crystal; space group; theory; electronic density of states near the Fermi level (within about 0.2 eV) [states/eV per atom]; spin polarisation near the Fermi level [%]; highest spin moment of any atom [Bohr magnetons]
FeRu4In5; P4/mmm; PBEsol; 1.116; -27.51; 2.178